Calculated properties

Li₃TaSe₃S (Cm); PBEsol; unit-cell volume (16 atoms) 378.8 Å³
LaGa2Si2 (P-3m1); r2SCAN (remark: doubtful: two programs disagree under PBEsol); conventional cell volume 108.8 Å³; number of atoms in the cell 5; volume per atom 21.77 Å³
BaGe (Cmcm); PBE+D3; unit cell volume (8 atoms) 260.4 Å³; volume per atom 32.55 Å³
TaV5 (P-3m1); PBEsol; volume of the unit cell 83.31 Å³; number of formula units Z 1
BaSn (Cmcm); r2SCAN; unit-cell volume (8 atoms) 319.6 Å³; volume per atom 39.95 Å³
La₂Pt₂SiGe₃ (Amm2); r2SCAN; unit cell volume 333.4 Å³; number of atoms in the cell 16
CsTlSnF₆ (P3m1); PBEsol; unit cell volume (9 atoms) 167.2 Å³; volume per atom 18.58 Å³
Zn₂CdHg₂Se₂Te₃ (P1); LDA; cell volume V (20 atoms) 560.5 Å³; volume per atom 28.02 Å³
Ti₂GaSi₃ (Amm2); r2SCAN; cell volume V 174.7 Å³; number of atoms in the cell 12
SnSi₂Ge₃ (P3m1); PET-OMAD-S (machine-learned potential); cell volume V (Z = 1) 141.0 Å³
AgSbS₂ (Pnma); PBEsol; conventional cell volume 361.9 Å³; number of atoms in the cell 16; volume per atom 22.62 Å³
Cs₂AuAs (Cmcm); LDA; volume of the unit cell (Z = 4) 518.8 Å³; volume per atom 32.42 Å³